Formula & Space group & Theory & Remark & Result \\
\hline
YRh5P2 & No. 71 & r2SCAN & - & hull distance 29 meV/atom; cohesive energy Ec 5.68 eV/atom; DOS at the Fermi level 0.55 per eV per atom; band-structure Sommerfeld coefficient γ_band 10.48 mJ/(mol K²); calculated density 9.11 g/cm^3 \\
BaPd4Al8 & No. 139 & r2SCAN & - & hull distance 87 meV/atom; cohesive energy Ec 4.24 eV/atom; DOS at the Fermi level 0.25 per eV per atom; band-structure Sommerfeld coefficient γ_band 7.8 mJ/(mol K²); calculated density 5.86 g/cm^3 \\
AgScSi2O6 & No. 15 & r2SCAN & - & S_vib(50 K) 15 J/(mol K); S_vib(100 K) 48 J/(mol K); S_vib(200 K) 117 J/(mol K); S_vib(298 K) 177 J/(mol K); S_vib(600 K) 315 J/(mol K); S_vib(1000 K) 432 J/(mol K) \\
a-Ta2O5-ZrO2 (30.5 mol% ZrO2, balance Ta2O5) & - & r²SCAN+rVV10 & a learned potential made the glass & phonon contribution to the entropy at 300 K 2.42 k_B per atom; ZPE 71.3 meV/atom \\
NbMn4P2 & No. 136 & PBEsol+DMFT & - & Sommerfeld parameter γ 28.287 mJ/(mol K²) \\
Ni50W24Ir14B12 amorphous alloy & - & r2SCAN & a learned potential made the glass & DOS at the Fermi level 0.75 per eV per atom; bare Sommerfeld coefficient 2.2 ×10⁻⁴ k_B/K per atom \\
Sr3In9Ga2 & No. 71 & r2SCAN & - & hull distance 39 meV/atom; cohesive energy Ec 2.74 eV/atom; DOS at the Fermi level 0.33 per eV per atom; band-structure Sommerfeld coefficient γ_band 10.8 mJ/(mol K²); calculated density 6.28 g/cm^3 \\
Ti6Ir5Ga & No. 12 & r2SCAN & - & hull distance 10 meV/atom; cohesive energy Ec 6.43 eV/atom; DOS at the Fermi level 0.25 per eV per atom; band-structure Sommerfeld coefficient γ_band 7.1 mJ/(mol K²); calculated density 12.15 g/cm^3; formation energy E_f calculated with spin–orbit coupling (SOC) -0.874 eV/atom \\
Y3Ni8Zn & R3m & r2SCAN & - & hull distance 22 meV/atom; cohesive energy Ec 4.61 eV/atom; DOS at the Fermi level 0.62 per eV per atom; band-structure Sommerfeld coefficient γ_band 17.5 mJ/(mol K²); calculated density 7.78 g/cm^3 \\
Sc4FeIr3 & No. 139 & r2SCAN & - & hull distance 48 meV/atom; cohesive energy Ec 6.11 eV/atom; DOS at the Fermi level 0.24 per eV per atom; band-structure Sommerfeld coefficient γ_band 4.56 mJ/(mol K²); calculated density 10.16 g/cm^3; formation energy E_f calculated with spin–orbit coupling (SOC) -0.833 eV/atom \\
Sc4AgZn3 & No. 123 & r2SCAN & - & hull distance 0.0 meV/atom; cohesive energy Ec 3.30 eV/atom; DOS at the Fermi level 0.73 per eV per atom; band-structure Sommerfeld coefficient γ_band 13.84 mJ/(mol K²); calculated density 5.33 g/cm^3 \\
Ba3SSe2 & No. 164 & r2SCAN & - & 298.15 K entropy 261.96 J/(mol K) \\